First-principles data

According to r²SCAN+rVV10, CuMnGaSe$_{3}$ in Cm, #8 has a unit cell volume of 270.2 Å³ and a number of formula units Z of 2.
At the r²SCAN level, La$_{3}$Zn$_{2}$Ga$_{3}$ in Cmcm, #63 shows a unit cell volume of 762.6 Å³, a number of formula units Z of 4 and a volume per atom of 23.83 Å³.
According to r²SCAN, Ac$_{2}$CuO$_{4}$ in I4/mmm, #139 has a volume of the conventional unit cell (14 atoms) of 204.1 Å³ and a volume per atom of 14.58 Å³.
At the HSE06 level, Y$_{3}$InO$_{6}$ in R$\bar{3}$, #148 shows a conventional cell volume (hexagonal axes, Z = 6) of 863.4 Å³.
According to PET-MAD-S 1.6 (machine-learned potential), ordered W$_{0.75}$Mo$_{0.25}$N in Pm, #6 has a cell volume V of 94.79 Å³ and a number of atoms in the cell of 8.
At the r²SCAN level, Ti$_{3}$SnN in Cmcm, #63 shows a conventional cell volume of 299.0 Å³ and a number of atoms in the cell of 20.
According to r²SCAN, PbRaLi2Se4 in I-42m has a unit cell volume of 464.3 Å³ and a number of atoms in the cell of 16.
At the BEEF-vdW level, ordered Mg$_{0.2}$Cd$_{0.8}$Se in I$\bar{4}$m2, #119 shows a unit cell volume (20 atoms) of 596.9 Å³ and a volume per atom of 29.85 Å³.
At the MACE-MPA-0 (machine-learned potential) level, Ni2AuCu in P4mm shows a cell volume (4 atoms) of 52.44 Å³.
At the MACE-MPA-0 (machine-learned potential) level, HfIr$_{2}$Cu in P4/mmm, #123 shows a volume of the conventional unit cell (4 atoms) of 60.16 Å³.
At the EAM (force field) level, L10 CuNi shows a cell volume (Z = 1) of 23.10 Å³.
At the PBE+D4 level, Mg$_{2}$AgAu in P4/mmm, #123 shows a unit cell volume (Z = 1) of 71.35 Å³ and a volume per atom of 17.84 Å³.
According to optB88-vdW, Ni2In-type MnPtGa has a unit cell volume of 89.05 Å³, a number of formula units Z of 2 and a volume per atom of 14.84 Å³.
According to HSE06, HgCN$_{2}$ in R$\bar{3}$m, #166 has a unit cell volume (hexagonal axes, 12 atoms) of 170.5 Å³.
At the r²SCAN level, CsBa2Ta2O6(BO3) in P-421m shows a unit cell volume (Z = 2) of 474.3 Å³.
At the PBE level, Ti$_{2}$Ga in P6$_{3}$/mmc, #194 shows a cell volume (6 atoms) of 97.07 Å³.